| Crystal | Space group | Theory | Remark | Magnetic moment [μB/formula unit] |
|---|---|---|---|---|
| AsGd$_3$S$_2$ | P$\bar{3}$m1 | r2SCAN | - | 0.00 |
| AsCsMn | P4/nmm | rVV10 | not the ground state | 2.04 |
| Co2ZrSnH6 | Amm2 | PBEsol | - | 0.46 |
| CrO$_5$Si$_2$ | C2/m | r2SCAN+U | - | 0.00 |